Simulation summary

Sn2ZnBeAs4 [I-4]
functional: PET-MAD-S 1.6 (machine-learned potential)
minimum optical phonon frequency ω_min at the Γ point (imaginary modes negative): 80.36 cm-1

SnHfO4 [Cmmm]
functional: PBEsol
minimum optical phonon frequency ω_min at the Γ point (imaginary modes negative): 116.2 cm-1
average lattice thermal conductivity at 300 K: 29.00 W/m-K
average κ_L at 300 K (isotopically pure): 29.50 W/m-K

HfMgNa2Te4 [P2/m]
functional: LDA
minimum optical phonon frequency ω_min at the Γ point (imaginary modes negative): -34.84 cm-1

ordered NbNiSi0.25Ge0.75 [I4mm], +1.5% uniaxial strain along [110], other dimensions held
functional: r2SCAN
minimum optical phonon frequency ω_min at the Γ point (imaginary modes negative): 103.4 cm-1

Zr3Cu [P4/mmm]
functional: r2SCAN
minimum optical phonon frequency ω_min at the Γ point (imaginary modes negative): 102.2 cm-1
e-ph coupling constant: 0.462
electronic mean free path ℓ at 300 K: 3.924 nm

PbHgCs2S4 [C2]
functional: PBEsol
minimum optical phonon frequency ω_min at the Γ point (imaginary modes negative): 32.30 cm-1

ordered MgSn0.5Si0.5N2 [I-42m], at 4 GPa
functional: r2SCAN
minimum optical phonon frequency ω_min at the Γ point (imaginary modes negative): 211.1 cm-1
average ε_∞: 4.873
zero-frequency electronic refractive index (directional average): 2.208
n_e − n_o: -0.170

ordered V2Ge0.5Si0.5N [P-6m2]
functional: PET-OMAD-S (machine-learned potential)
minimum optical phonon frequency ω_min at the Γ point (imaginary modes negative): 104.6 cm-1

AlIrCoTi [Pmmm]
functional: PET-OMat-S (machine-learned potential)
minimum optical phonon frequency ω_min at the Γ point (imaginary modes negative): 137.5 cm-1

InTl3K2I6 [C2]
functional: HSE06
minimum optical phonon frequency ω_min at the Γ point (imaginary modes negative): 25.25 cm-1

η-AuSn4 [Ccce], -0.8% uniaxial strain along [001]
functional: r2SCAN
minimum optical phonon frequency ω_min at the Γ point (imaginary modes negative): 32.73 cm-1

chalcopyrite CuBSe2, -1.5% biaxial strain in the (100) plane
functional: HSE06
minimum optical phonon frequency ω_min at the Γ point (imaginary modes negative): 71.08 cm-1

Sc3As2S [Immm], at 20 GPa
functional: HSE06
minimum optical phonon frequency ω_min at the Γ point (imaginary modes negative): 115.8 cm-1

SnAlW3Nb3 [R3]
functional: PET-OMAD-S (machine-learned potential)
minimum optical phonon frequency ω_min at the Γ point (imaginary modes negative): 88.23 cm-1

Pb2Nb2O7 [Cmc21]
functional: r2SCAN
minimum optical phonon frequency ω_min at the Γ point (imaginary modes negative): 26.19 cm-1

PdPtRhHf [Pmmm]
functional: PBEsol
minimum optical phonon frequency ω_min at the Γ point (imaginary modes negative): 117.8 cm-1
e-ph coupling constant: 0.275
electronic mean free path ℓ at 300 K: 8.130 nm

AlIn6As6Sb [R3m], at 1 GPa
functional: r2SCAN
minimum optical phonon frequency ω_min at the Γ point (imaginary modes negative): 24.35 cm-1

BNbO4 [F-43m], +2% biaxial strain in the (001) plane, other dimensions held
functional: r2SCAN
minimum optical phonon frequency ω_min at the Γ point (imaginary modes negative): 117.0 cm-1
average ε_∞: 2.706
zero-frequency electronic refractive index (directional average): 1.645
n_e − n_o: -0.014

ordered GaTe0.5S0.5 [P63mc]
functional: rVV10
minimum optical phonon frequency ω_min at the Γ point (imaginary modes negative): 17.13 cm-1

HfGe2 [Cmcm], -2% uniaxial strain along [001]
functional: r2SCAN
minimum optical phonon frequency ω_min at the Γ point (imaginary modes negative): 74.95 cm-1

ordered Cd0.125Hg0.375Zn0.5Te [P3m1]
functional: Stillinger-Weber (force field)
minimum optical phonon frequency ω_min at the Γ point (imaginary modes negative): 15.91 cm-1

Cu3Sc3SiSe8 [P-4], -1.2% biaxial strain in the (001) plane
functional: r2SCAN
minimum optical phonon frequency ω_min at the Γ point (imaginary modes negative): 36.37 cm-1

IrW2Ta2 [I4/mmm]
functional: PBEsol
minimum optical phonon frequency ω_min at the Γ point (imaginary modes negative): 98.44 cm-1

Sr2NCl [P63/mmc]
functional: r2SCAN
minimum optical phonon frequency ω_min at the Γ point (imaginary modes negative): 43.10 cm-1
average lattice thermal conductivity at 300 K: 4.242 W/m-K
lattice thermal conductivity perpendicular to the c axis at 300 K: 5.297 W/m-K
c-axis lattice thermal conductivity at 300 K: 2.134 W/m-K
average κ_L at 300 K (isotopically pure): 4.327 W/m-K

TaTiVSi6 [Fmm2]
functional: PET-OMAD-S (machine-learned potential)
minimum optical phonon frequency ω_min at the Γ point (imaginary modes negative): 101.4 cm-1

CuTa2As4 [P-4m2]
functional: PBEsol
minimum optical phonon frequency ω_min at the Γ point (imaginary modes negative): 58.56 cm-1

CoFe2Ge [P4/mmm]
functional: r2SCAN
remark: doubtful
minimum optical phonon frequency ω_min at the Γ point (imaginary modes negative): 163.3 cm-1

orthorhombic black P, +1.5% shear strain between [100] and [001]
functional: r²SCAN+D3(BJ)
minimum optical phonon frequency ω_min at the Γ point (imaginary modes negative): 134.5 cm-1

AlMn [P4/mmm]
functional: PBEsol
minimum optical phonon frequency ω_min at the Γ point (imaginary modes negative): 339.3 cm-1

Pt5Au [P4/mmm], at 5 GPa
functional: r2SCAN
minimum optical phonon frequency ω_min at the Γ point (imaginary modes negative): 47.27 cm-1

C2As2F12N2Te4 [P21/c], at 2 GPa
functional: r²SCAN+D3(BJ)
minimum optical phonon frequency ω_min at the Γ point (imaginary modes negative): 22.39 cm-1

NiYAs [P63/mmc]
functional: r2SCAN
minimum optical phonon frequency ω_min at the Γ point (imaginary modes negative): 79.76 cm-1